monoclinic calcium metavanadate [C2/m, #12]
functional: BLYP
conventional cell volume (18 atoms): 282.1 Å³
volume per atom: 15.67 Å³

orthorhombic GeV₂O₄F₂ [Pnma, #62]
functional: r2SCAN+U
unit cell volume (36 atoms): 413.3 Å³

CaZn3O4 [Cm]
functional: MACE-MPA-0 (machine-learned potential)
unit cell volume: 219.3 Å³
number of formula units Z: 2
volume per atom: 13.71 Å³

Ba2CeTa2N6 [I4/mmm]
functional: r2SCAN
unit cell volume (22 atoms): 350.0 Å³

cubic TaPb₂BiO₆ [Fm3̄m, #225]
functional: PBE
volume of the unit cell: 635.2 Å³
number of atoms in the cell: 40

tetragonal Mo₇Ta [P4/mmm, #123]
functional: r2SCAN+SOC
volume of the conventional unit cell: 127.1 Å³
number of atoms in the cell: 8

tetragonal Pb₄PdCs₄ [I4̄, #82]
functional: r2SCAN
conventional cell volume (Z = 2): 943.9 Å³
volume per atom: 52.44 Å³

monoclinic Ga₂InY₃La₃Ge₃ [C2, #5]
functional: LDA
cell volume (Z = 2): 592.2 Å³

ZnPt2In [Pmm2]
functional: SevenNet-0 (machine-learned potential)
conventional cell volume: 66.25 Å³
number of atoms in the cell: 4

cubic RhPbNaH₆ [F4̄3m, #216]
functional: WC
volume of the unit cell (36 atoms): 398.1 Å³

orthorhombic AgCuFr₂S₄ [Amm2, #38]
functional: AM05+U
cell volume V: 605.9 Å³
number of atoms in the cell: 16

ErCuO2 [P63/mmc]
functional: HSE06
unit cell volume (Z = 2): 119.3 Å³

trigonal WMnSrO₆ [P312, #149]
functional: PBEsol
volume of the conventional unit cell: 118.9 Å³
number of atoms in the cell: 9

trigonal Ni₇PtGe₄ [P3̄m1, #164]
functional: r2SCAN
volume of the unit cell (12 atoms): 143.6 Å³
volume per atom: 11.97 Å³

tetragonal ordered Bi₃O₄I₀.₅Cl₀.₅ [I4/mmm, #139]
functional: MACE-MPA-0 (machine-learned potential)
cell volume: 614.0 Å³
number of atoms in the cell: 32

tetragonal ordered InSb₀.₅As₀.₅ [I4̄2d, #122]
functional: PBEsol
conventional cell volume (16 atoms): 500.2 Å³

CaSnO3 [P21/c]
functional: r2SCAN
unit cell volume: 257.8 Å³
number of formula units Z: 4

Nb2MoSiGe [Pmc21]
functional: AM05
cell volume V: 154.2 Å³
number of formula units Z: 2

MoPt5Cu4 [P4/mmm]
functional: PBEsol
volume of the conventional unit cell (10 atoms): 135.8 Å³
volume per atom: 13.58 Å³

CdPb4Se5 [I4/mmm]
functional: LDA
cell volume: 540.2 Å³
number of formula units Z: 2

orthorhombic AlZnMg₆ [Amm2, #38]
functional: PBEsol
cell volume V (16 atoms): 324.4 Å³
volume per atom: 20.28 Å³

tetragonal Zr₂TiKO₆ [P4/mmm, #123]
functional: PBEsol
unit-cell volume (Z = 1): 132.8 Å³
volume per atom: 13.28 Å³

triclinic CrPdF₆ [P1̄, #2]
functional: r2SCAN+U
unit cell volume (Z = 1): 95.76 Å³

hexagonal SnRhNb [P6₃/mmc, #194]
functional: PBE
unit cell volume: 105.2 Å³
number of formula units Z: 2

zinc-blende SiGe
functional: rSCAN
volume of the unit cell: 171.3 Å³
number of formula units Z: 4
volume per atom: 21.41 Å³

Sn2Te2Se [R-3m]
functional: LDA
volume of the unit cell (hexagonal axes): 418.4 Å³
number of atoms in the cell: 15
volume per atom: 27.89 Å³

HfTiN2 [Pmmn]
functional: PBE
conventional cell volume: 86.25 Å³
number of formula units Z: 2

SrAl2S4 [I-42d]
functional: r2SCAN
volume of the conventional unit cell (28 atoms): 662.8 Å³

cubic TaHgBa₂O₆ [Fm3̄m, #225]
functional: r2SCAN+rVV10
cell volume V (Z = 4): 592.4 Å³

rutile lead(IV) oxide
functional: HSE06
cell volume V: 83.09 Å³
number of atoms in the cell: 6

Tl3In5S4 [P3m1]
functional: r2SCAN
conventional cell volume (12 atoms): 334.5 Å³

Co3NiCu8 [P-3m1]
functional: r2SCAN
cell volume (Z = 1): 135.1 Å³